DFT results

LiAlP2S6 (Fdd2)
functional: r2SCAN meta-GGA
magnetic moment per formula unit: 0.00 μB

trigonal Hf3TiSn2B4 (P3m1, no. 156)
functional: DFT (PBEsol)
net moment: 0.00 μB/formula unit

cubic BaHf2Al20 (Fd-3m, no. 227)
functional: r2SCAN meta-GGA
magnetic moment: 0.00 μB/formula unit

monoclinic TiVO4 (P21/m, no. 11)
functional: PBEsol+SOC
net moment: 1.00 μB/formula unit

rhombohedral TlAtF6 (R-3, no. 148)
functional: r2SCAN meta-GGA
magnetic moment: 0.00 μB/formula unit

trigonal MnSb2O6 (P321, no. 150)
functional: r2SCAN+U
remark: the magnetic order is undecided
net moment per formula unit: 1.67 μB

BaCuScSe3 (Cmcm)
functional: HSE06 hybrid DFT
net magnetic moment: 0.00 μB per formula unit

hexagonal CuFeSc2O5 (P-6m2, no. 187)
functional: r2SCAN+U
total magnetic moment: 0.00 μB/formula unit

monoclinic Zn6Fe23O40 (Cm, no. 8)
functional: r2SCAN+U
magnetic moment: 76.00 μB/formula unit

monoclinic SrLu2Hf4S12 (C2/m, no. 12)
functional: r2SCAN+rVV10
net magnetic moment: 0.00 μB per formula unit

B2 RhGa (Pm-3m, no. 221)
functional: r2SCAN meta-GGA
total spin moment: 0.00 μB/formula unit

monoclinic Sr2CuN2O8 (C2/m, no. 12)
functional: DFT (PBEsol)
remark: doubtful: two programs disagree under PBEsol; another spin order may be lower
magnetic moment per formula unit: 1.00 μB

monoclinic Zr3Ir6FeCo2 (C2/m, no. 12)
functional: vdW-DF-cx
remark: not the ground state
total magnetization per formula unit: 2.18 μ_B

CoPt3O6 (Cmmm)
functional: r2SCAN meta-GGA
remark: not the ground state
magnetic moment: 3.0 μB/formula unit

LaZn2Al2 (I4/mmm)
functional: r2SCAN meta-GGA
magnetic moment: 0.00 μB per formula unit

trigonal Al2ZrN3 (P3m1, no. 156)
functional: r2SCAN meta-GGA
net magnetic moment: 0.00 μB/formula unit

tetragonal Al2CTe (I-42d, no. 122)
functional: r2SCAN+rVV10
total magnetic moment per formula unit: 0.00 μB

CoCuGa3 (P4mm)
functional: r2SCAN meta-GGA
total magnetic moment per formula unit: 0.00 μB

hexagonal Zr4Pb3C2 (P63/mmc, no. 194)
functional: r2SCAN meta-GGA
total magnetic moment per formula unit: 0.00 μB

ScMnCo2C (P4/mmm)
functional: SCAN+rVV10
remark: other calculations of this phase find no net moment
total spin moment: 2.75 μB per formula unit

monoclinic AgNbMoO6 (P21, no. 4)
functional: PBE0
magnetic moment per formula unit: 0.00 μB

orthorhombic Sc2Cr3O12 (Pbcn, no. 60)
functional: r2SCAN meta-GGA
total magnetization per formula unit: 0.00 μ_B

Rb2K5BH4 (I-4m2)
functional: DFT (PBEsol)
magnetic moment: 0.00 μB per formula unit

L12 Fe3Pt (Pm-3m)
functional: DFT (PBE)
magnetic moment per formula unit: 8.09 μB